Calculated properties

ordered Ga$_{1.5}$Al$_{0.5}$O$_3$ (R3) | r²SCAN | conventional cell volume (hexagonal axes) 280.2 Å³ | number of atoms in the cell 30
Ti$_6$MoAlC$_4$ (P$\bar{6}$m2) | PET-MAD-S 1.6 (machine-learned potential) | cell volume (12 atoms) 151.3 Å³ | volume per atom 12.61 Å³
Na$_2$V(CO$_3$)(SO$_4$) (P2$_1$/m) | r2SCAN+U | unit-cell volume 313.0 Å³ | number of atoms in the cell 24 | volume per atom 13.04 Å³
Y8P4Te3Se (Imm2) | GGA-PBEsol | cell volume 782.3 Å³ | number of formula units Z 2
3R-MoS2 (R3m) | r2SCAN+rVV10 | conventional cell volume (hexagonal axes, Z = 3) 162.2 Å³ | volume per atom 18.02 Å³
RbZnSb (P$\bar{6}$m2) | r²SCAN | volume of the unit cell (Z = 1) 101.4 Å³
GaAlNSb (P3m1) | PET-OMat-S (machine-learned potential) | unit cell volume 146.9 Å³ | number of atoms in the cell 8
SrCdO2 (P4/mmm) | MS-B86bl | unit-cell volume 62.69 Å³ | number of formula units Z 1
Mo$_2$S$_3$Se (P2$_1$/m) | PBE+D3(BJ) | volume of the unit cell 214.8 Å³ | number of formula units Z 2
H2GaCl5 (P1) | DFT-LDA | unit-cell volume 156.2 Å³ | number of formula units Z 1
Li$_2$PbF$_6$ (P321) | GGA-PBEsol | cell volume 326.1 Å³ | number of atoms in the cell 27
Bi3AsTe6 (R3m) | r²SCAN | unit-cell volume (hexagonal axes) 1038 Å³ | number of formula units Z 3
MgZn$_4$HgO$_6$ (C2) | BEEF-vdW | cell volume V 267.8 Å³ | number of atoms in the cell 24 | volume per atom 11.16 Å³
ordered PbSe$_{0.75}$Te$_{0.25}$ (R$\bar{3}$m) | HSE | conventional cell volume (hexagonal axes, 24 atoms) 734.7 Å³
Fe$_5$Ga (Cmmm) | r²SCAN | volume of the unit cell 145.1 Å³ | number of atoms in the cell 12
VO$_2$(B) | GGA-PBE | unit-cell volume 275.1 Å³ | number of formula units Z 8